compound & space group & method & unit cell volume [Å³] & number of formula units Z \\
\hline
Al2Si4S11 & P-1, #2 & rev-vdW-DF2 & 404.5 & 1 \\